{"compound": "InGa3N4", "space_group": "Pmm2", "system": "at 16 GPa", "method": "r²SCAN", "d_max from Ga to its first coordination shell [Å]": 1.932, "ΔV/V0 [%]": -7.321}